Computed values

Ra3Au2 [C2/m]; r²SCAN; net moment per formula unit: 0.00 μB